Simulation summary

r2SCAN+rVV10 predicts that the cubic LaPt₂(100)/B3 BeTe(100) interface, lattice match 2 (remark: this method failed a lab check: work of separation) has a work of separation of 2.20 J/m².

DFT (r2SCAN) gives intermetallic La₃Cu₂Zn₇ in #166 a colour CIELAB (L*) of 84, a colour CIELAB (a*) of -3, a colour CIELAB (b*) of 2 and a colour CIELAB (C*) of 3.

DFT (r2SCAN) predicts that CoInSi in P21/m (+1% biaxial strain in the (010) plane) has a density of states within about 0.2 eV of the Fermi level of 0.521 states/eV per atom, an energy relative to the unstrained cell of 2.072 meV/atom and a mean in-plane stress, positive in tension of 2.160 GPa.

hybrid DFT (HSE06) predicts that a Ge substitutional on In in zinc blende InAs in #216 has a transition level above valence band (+1/0) of 0.43 eV and a transition level below conduction band (+1/0) of 0.00 eV.

r2SCAN+rVV10 gives cesium actinium gold antimonide (CsAcAu₂Sb₂) in #164 a states at Fermi level with spin-orbit coupling of 0.11 per eV per atom.

DFT (r2SCAN) predicts that calcium zinc oxide (Ca₄ZnO₅) in #79 has a powder d of 1.39 pm/V, a largest d with pump and harmonic polarised alike of 3.37 pm/V and a Miller ratio of 0.065 pm/V.

r2SCAN with HSE06 band edges predicts that N on S's site in TbHo3S6 in P21/m (site 2e at 0.4 0.25 0.56) (remark: further charges may be stable) has an emission width at 300 K (electron capture at charge 0) of 0.46 eV.

MACE-MPA-0 (machine-learned potential) gives BaPdO3 in C2/m a lowest optical phonon at the zone centre (negative if imaginary) of 46.46 cm⁻¹.

DFT (r2SCAN) gives LiH₂PO₄ in #33 a strongest infrared line of 2693 cm-1, a strongest infrared line's intensity of 2562 km/mol, a total infrared intensity of 9051 km/mol and a highest polar longitudinal frequency of 3289 cm-1.

hybrid DFT (HSE06) predicts that ordered Ag₂GeS₂Te₀.₅Se₀.₅ in #8 has a calculated smallest direct gap of 1.441 eV.

hybrid DFT (HSE06) predicts that Pb(SH)₂ in #6 has a calculated band gap of 1.98 eV.

DFT (r2SCAN) predicts that intermetallic CaY₂Au₃In₃ in #38 has a plasma frequency of 3.76 eV, a rms Fermi velocity of 5.15 ×10⁵ m/s, a resistivity times mean free path of 19.6 ×10⁻¹⁶ Ω m², a lowest plasma frequency of 2.69 eV, a highest plasma frequency of 5.21 eV and a resistivity times mean free path along best axis of 10.5 ×10⁻¹⁶ Ω m².

HSEsol predicts that silver zinc oxide (Ag₂ZnO₂) in #139 has a formation energy of -0.57 eV per atom.

r2SCAN+DMFT at 600 K with no U on the anions and a fixed double counting predicts that cesium titanium niobium telluride (Cs₂Ti₂NbTe₅) in #187 (double counting: fixed, bands: r2scan, kelvin: 600) has a magnetic ions' share of the states at the poorer edge of the gap by DMFT, taken as 0 if there is no gap or a wide band sets it of 0.00 %.

DFT (r2SCAN) predicts that intermetallic BaCu₃Zn₂ in #191 has a quadrupole coupling size (Cu) of 22.9 MHz, a highest NQR line (Cu) of 11.4 MHz, a field gradient Vzz (Zn) of -3.50 ×10²¹ V/m², a field gradient's asymmetry (Zn) of 0.00, a quadrupole coupling size (Zn) of 10.3 MHz and a highest NQR line (Zn) of 3.10 MHz.

MACE-MPA-0 (machine-learned potential) gives gallium aluminum tungsten oxide (GaAlWO₆) in #163 a lowest optical phonon at the zone centre (negative if imaginary) of 97.63 cm⁻¹.

HISS gives Pt2Pd2Ni2AlGa in Pmmm (1 + 1 superlattice) (remark: doubtful) a volume of 13.8 Å³ per atom.

DFT (r2SCAN) predicts that BaCuP₂O₇ in #2 has an elastic constant (C44) of 28.7 GPa, an elastic constant (C55) of 28.7 GPa, an elastic constant (C66) of 20.1 GPa, an elastic constant (C14) of -2.9 GPa, an elastic constant (C15) of 0.2 GPa and an elastic constant (C16) of 5.7 GPa.

hybrid DFT (HSE06) gives the (011̄) facet of hafnium molybdenum oxide (Hf₂MoO₆) in #2 (top layer O, then O and Hf₂MoO₂, from the bulk band edges) a surface electron affinity of 4.55 eV.

r2SCAN+rVV10 predicts that the face-centered cubic Pt(100)/spinel MgSc₂S₄(100) interface, lattice match 2 (remark: this method failed a lab check: work of separation) has a work of separation of 2.21 J/m².

r2SCAN+rVV10 predicts that strontium gallium bromide (SrGa₂Br₄) in #12 has an electron density of states mass of 1.7 m_e, an effective density of conduction states at 300 K of 5.6e+19 per cm³, a distance to the next conduction band of 0.45 eV, a hole mass of 1.9 m_e, a hole density of states mass of 2.9 m_e and an effective density of valence states at 300 K of 1.2e+20 per cm³.

SevenNet-l3i5 (machine-learned potential) gives a neutral Te vacancy (site 4 of 4) in CdZn₆Se₃Te₄ in #160 (42-atom cell, from the pure elements) a formation energy of 2.68 eV.

r2SCAN+rVV10 with HSE06 band edges gives a Ba interstitial in barium silver arsenide (BaAgAs) in #194 (in the growth that favours it most) a formation energy with Fermi level at valence band top (charge +2) of 3.77 eV, a formation energy with Fermi level at valence band top (charge +1) of 4.21 eV and a formation energy with Fermi level at valence band top (charge 0) of 4.88 eV.

r2SCAN+U predicts that manganese niobium oxide (MnNbO₄) in #2 has a largest atomic moment of 3.33 μB, a magnetisation of 0.00 T and a lead of parallel spins over the best other order of -17 meV per magnetic atom.

SCAN gives bismuth iron aluminum oxide (Bi₂FeAlO₆) in #123 a magnetic moment of 0.10 μB per atom.

r2SCAN+D3(BJ) gives C₁₁H₂₀P₂O₃ in #1 (remark: doubtful: the cell isn't fully relaxed) a hole mass (harmonic mean over directions) of 6.774 m_e, a shear modulus (Hill average) of 2.27 GPa, a Young's modulus (Hill average) of 6.22 GPa and a Poisson's ratio (Hill average) of 0.368.

DFT (r2SCAN) predicts that Pd3In in Pmmn has an interband ε2 (0.5 eV) of 61, an interband ε2 (0.75 eV) of 30, an interband ε2 (1 eV) of 25, an interband ε2 (1.25 eV) of 26, an interband ε2 (1.5 eV) of 24 and an interband ε2 (2 eV) of 17.

DFT (r2SCAN) predicts that hexagonal CaAl₂O₄ (at 600 K) has a cubic forces at classical thermal displacements percent of harmonic of 20, a four phonon percent of heat carrying phonons scattering of 22 and a tunnelling percent of conductivity of 59.

r2SCAN + SOC predicts that Mn5Fe5Si6 in Amm2 has a magnetic anisotropy constant of 0.090 MJ/m³, a magnetic anisotropy energy of 0.011 meV per magnetic atom, a magnetic anisotropy field of 0.15 T, a magnetic hardness parameter of 0.23, a bound on the energy product of 162 kJ/m³ and a spin magnetisation of 1.49 T.

r2SCAN+U predicts that nickel iridium oxide (NiIrO₄) in #13 has an energy above hull of 39 meV/atom, a density of 8.46 g/cm³ and a formation energy with spin-orbit coupling of -0.977 eV/atom.

r2SCAN+U predicts that Pr3MoO7 in P212121 has a mean spins with what they induce (Mo) of 1 μB.

r2SCAN+rVV10 predicts that Rb4As2Se5 in Cm has a mean Bader basin volume (Rb) of 29.2 Å³, a mean Bader basin volume (As) of 28.9 Å³ and a mean Bader basin volume (Se) of 41.8 Å³.